PBEsol predicts that Nb5WSi4 [P4/mmm] has a B0 of 194 GPa.
r2SCAN gives CaIn2S4 [Cmcm] a shortest In–S bond length of 2.52 angstrom and a shortest Ca–S bond length of 2.76 angstrom.
r2SCAN+rVV10 with HSE06 band edges gives phosphorene on In2Se3-oct (remark: unreliable, as it has next to no gap) a conduction band step from In2Se3-oct to phosphorene of 1.23 eV.
r2SCAN+U gives Ti2VO5(OH) [P21/c] an E above hull of 12 meV atom⁻¹ and a D_calc of 4.15 g/cm3.